r2SCAN+SOC gives a (0 1 0)-oriented surface of intermetallic MoPd₅ (space group #65) (5.8 Å thick film) a surface energy of 1.52 J/m².

r2SCAN with spin–orbit coupling predicts that lead tin telluride (Pb₃SnTe₄) (space group #221) (remark: The undoped crystal's own electrons and holes change the coefficient by 10 μV/K or more up to 10¹⁹ per cm³ at 300 K, up to 10²⁰ at 600 K and up to 10²⁰ at 900 K, and the second set's often at heavier doping and lower temperature too. Those values, of which some even have their sign reversed, hang on the overlap, and on giving electrons and holes the same relaxation time. r2SCAN can close a real gap. HSE06 gives these bands no gap) has a undoped carriers of each sign (300 K) of 5e+18 per cm³, a undoped carriers of each sign (600 K) of 1.2e+19 per cm³ and a undoped carriers of each sign (900 K) of 2.6e+19 per cm³.

r2SCAN+rVV10 gives cadmium sulphide (CdS) (space group #186) an elastic constant (C11) of 86.1 GPa, an elastic constant (C12) of 55.3 GPa, an elastic constant (C13) of 47.2 GPa, an elastic constant (C33) of 95.1 GPa and an elastic constant (C44) of 13.7 GPa.

r2SCAN+rVV10 gives intermetallic Sr₂Cd₂Bi₃ (space group #12) a bulk modulus of 36 GPa.

r2SCAN+rVV10 predicts that PaOTe (space group P4/nmm) has a magnetic moment of 0.33 μB per atom.

r2SCAN with HSE06 band edges gives O vacancy in Li5TlO4 (space group P42/nmc) (site 8g at 0.25 0.64 0.02) (remark: further charges may be stable) a unpaired electrons (charge +2) of 0.00, a unpaired electrons (charge +1) of 1 and a unpaired electrons (charge 0) of 0.00.

r2SCAN with spin–orbit coupling gives holes in beta-GaS (space group P63/mmc) a Seebeck coefficient at 600 K (doping 1e+18 per cm³) of 579 μV/K, a Seebeck coefficient at 600 K (doping 1e+19 per cm³) of 381 μV/K and a Seebeck coefficient at 600 K (doping 1e+20 per cm³) of 189 μV/K.

r2SCAN meta-GGA predicts that cesium silver calcium fluoride (Cs₄AgCa₃F₁₂) (space group #229) has an energy above hull of 24 meV/atom, a cohesive energy of 4.42 eV/atom and a density of 4.49 g/cm³.